Computed values

Formula  Symmetry  Functional  Result
MoFe3  P4/mmm  DFT-r2SCAN  net magnetization 1.73 μB per atom
B2 CoTi  Pm-3m  DFT-r2SCAN  absorption cross section per particle volume (C_abs/V) for a small sphere immersed in water, 400 to 700 nm 7.3 μm²/μm³; absorption cross section per particle volume (C_abs/V) for a small sphere immersed in water, 700 to 1350 nm 6.2 μm²/μm³